Calculated properties

| formula | symmetry | system | functional | remark | result |
|---|---|---|---|---|---|
| TeSe2 | C2 | -0.75% equibiaxial strain in (010) | PET-OMAD-S+D3(BJ) (machine-learned potential) | doubtful: it relaxed to a cell whose proportions differ from the given one's by over 8% | E_strain -11.42 meV/atom; average in-plane stress (σxx + σyy)/2 (tensile > 0) 0.030 GPa |
| ordered Cs1.5K0.5LiP | Pm | applied [001]–[010] shear of +3.38% | r2SCAN+D4 | - | E_strain 1.040 meV/atom; shearing stress 0.296 GPa |
| AlB4N5 | I-4m2 | -1% axial strain in the [110] direction | PET-MAD-S 1.6 (machine-learned potential) | - | E_strain 1.004 meV/atom; tension-positive uniaxial stress -4.887 GPa |
| MnP-type NiGe | - | +1.6% equibiaxial strain in (010) | HSE06 | - | E_strain 3.369 meV/atom |
| 1:2 ordered perovskite Ta2CaBa3O9 | - | applied [1-100]–[11-20] shear of +3% | BEEF-vdW | - | E_strain 3.215 meV/atom; shearing stress 2.255 GPa |
| L12 GaFe3 | - | -1.5% axial strain in the [111] direction | PET-OMat-S (machine-learned potential) | - | E_strain 2.286 meV/atom; tension-positive uniaxial stress -4.102 GPa |
| Pt2SnGeSe2 | P21 | -4.5% biaxial strain in the (001) plane | MACE-MPA-0 (machine-learned potential) | - | E_strain 58.02 meV/atom; average in-plane stress (σxx + σyy)/2 (tensile > 0) -10.94 GPa |
| ScGaAlN3 | I4mm | +3% biaxial strain in the (110) plane | PET-MAD-S 1.6+D3(BJ) (machine-learned potential) | - | E_strain 21.22 meV/atom; average in-plane stress (σxx + σyy)/2 (tensile > 0) 10.74 GPa |
| FeLaF6 | Fm-3m | +1.6% equibiaxial strain in (110), other strain components zero | PET-OMat-S (machine-learned potential) | - | E_strain 5.007 meV/atom; average in-plane stress (σxx + σyy)/2 (tensile > 0) 2.457 GPa |
| ordered Mg0.25Hg0.75Se0.75Te0.25 | P3m1 | +3% equibiaxial strain in (11-20) | MS0 | - | E_strain 11.46 meV/atom; average in-plane stress (σxx + σyy)/2 (tensile > 0) 2.122 GPa |
| Zr3Hf2N4 | P-3m1 | +3% equibiaxial strain in (0001), other strain components zero | PBEsol | - | E_strain 35.94 meV/atom; average in-plane stress (σxx + σyy)/2 (tensile > 0) 14.08 GPa |
| ordered GeSe0.25Te0.75 | Pm | +0.8% axial strain in the [100] direction | r2SCAN+rVV10 | - | E_strain 8.894 meV/atom; tension-positive uniaxial stress 0.689 GPa |
| Sn6InCu | R-3 | -3.6% [1-100] uniaxial strain, lateral dimensions fixed | PET-MAD-S 1.6 (machine-learned potential) | doubtful: it relaxed to a cell whose proportions differ from the given one's by over 8% | E_strain 7.024 meV/atom; tension-positive uniaxial stress -2.590 GPa |
| monoclinic Ga2S3 | Cc | +2.4% biaxial strain in the (001) plane | SCAN+rVV10 | - | E_strain 6.748 meV/atom; average in-plane stress (σxx + σyy)/2 (tensile > 0) 1.753 GPa |
| Mg2ZnCoF8 | P-1 | +2.25% shear strain between [100] and [001] | PET-OMat-S (machine-learned potential) | - | E_strain 1.280 meV/atom; shearing stress 1.546 GPa |
| A15 V3Ir | Pm-3n | -2.4% biaxial strain in the (110) plane | MACE-MPA-0 (machine-learned potential) | - | E_strain 19.90 meV/atom; average in-plane stress (σxx + σyy)/2 (tensile > 0) -10.35 GPa |
| ordered YSc0.5In0.5N2 | P4mm | -1% equibiaxial strain in (001) | PBEsol | - | E_strain 2.815 meV/atom; average in-plane stress (σxx + σyy)/2 (tensile > 0) -3.297 GPa |
| Al4AgMgBa2 | C2/m | +1.6% axial strain in the [010] direction | HSE06 | doubtful | E_strain 1.334 meV/atom |
| InHg2AgSe4 | I-42m | -3% equibiaxial strain in (001) | PET-MAD-S 1.6 (machine-learned potential) | - | E_strain 5.362 meV/atom; average in-plane stress (σxx + σyy)/2 (tensile > 0) -1.000 GPa |
| Hf2N2Se | P63/mmc | +1.6% equibiaxial strain in (0001), other strain components zero | PET-OMat-S (machine-learned potential) | - | E_strain 9.666 meV/atom; average in-plane stress (σxx + σyy)/2 (tensile > 0) 6.193 GPa |
| In7Sn2 | P-31m | +1.6% biaxial strain in the (11-20) plane, other dimensions held | r2SCAN | - | E_strain 3.833 meV/atom; average in-plane stress (σxx + σyy)/2 (tensile > 0) 1.452 GPa |
| Hf2S | P63/mmc | +2.25% shear strain between [0001] and [11-20] | r2SCAN | - | E_strain 3.251 meV/atom; shearing stress 2.376 GPa |
| BiNbO4 | Cmc21 | -2% uniaxial strain along [100] | PET-OMat-S (machine-learned potential) | - | E_strain 4.329 meV/atom; tension-positive uniaxial stress -4.504 GPa |
| P | P2/m | +0.5% uniaxial strain along [010] | r2SCAN+D3(BJ) | - | E_strain 0.277 meV/atom; tension-positive uniaxial stress 0.895 GPa |
| CdSiN2 | I-42d | -1.5% equibiaxial strain in (001) | PET-OMAD-S (machine-learned potential) | - | E_strain 3.503 meV/atom; average in-plane stress (σxx + σyy)/2 (tensile > 0) -3.218 GPa |
| ilmenite-type SnCaO3 | - | +2% equibiaxial strain in (0001) | rigid-ion Morse (force field) | - | E_strain 8.955 meV/atom; average in-plane stress (σxx + σyy)/2 (tensile > 0) 5.293 GPa |
| NbSbP2O10 | P4mm | +1.6% equibiaxial strain in (001), other strain components zero | r2SCAN | - | E_strain 7.892 meV/atom; average in-plane stress (σxx + σyy)/2 (tensile > 0) 6.567 GPa |
| Ga2In | I4/mmm | +3% equibiaxial strain in (001), other strain components zero | PBEsol | doubtful: the k-mesh, or the interpolation on it, may be too coarse | E_strain 13.03 meV/atom; average in-plane stress (σxx + σyy)/2 (tensile > 0) 2.954 GPa |
| ordered AgAlS1.5Te0.5 | C2 | +1.6% axial strain in the [001] direction | MS-PBEl | - | E_strain 0.704 meV/atom; tension-positive uniaxial stress 0.603 GPa |
| CuCo2Ti3 | P4/mmm | applied [001]–[100] shear of +2.25% | EAM (force field) | - | E_strain 1.993 meV/atom; shearing stress 1.976 GPa |
| Zr2HfSiC4 | P3m1 | +0.75% equibiaxial strain in (11-20) | r2SCAN | - | E_strain 1.408 meV/atom; average in-plane stress (σxx + σyy)/2 (tensile > 0) 2.042 GPa |
| AlGa2PAs2 | I-4m2 | +1% uniaxial strain along [100] | r2SCAN | - | E_strain 0.890 meV/atom; tension-positive uniaxial stress 1.276 GPa |